Calculated properties

compound  space group  theory  result  experiment
t-ZrO2(001)/cubic AlAs(100)  -  r2SCAN+rVV10 with HSE06 band edges  valence offset (film less substrate) -3.81 eV; conduction offset (film less substrate) -0.10 eV  -
2H-WTe2  P63/mmc  r2SCAN+D4  shear modulus 30 GPa; Young's modulus 72 GPa  WTe2 (Pmn21): Young's modulus 149.1 GPa (monolayer)